1. tetragonal SrMgInSn$_2$ [I$\bar{4}$m2]: r2SCAN EFG tensor eigenvalue V$_{zz}$ for Sr 2.58 ×10²¹ V/m², η$_Q$(Sr) 0.00, Sr NQCC (absolute value) 19.0 MHz, maximum strontium nuclear quadrupole resonance (NQR) frequency 3.17 MHz, EFG tensor eigenvalue V$_{zz}$ for Mg -0.27 ×10²¹ V/m², η$_Q$(Mg) 0.00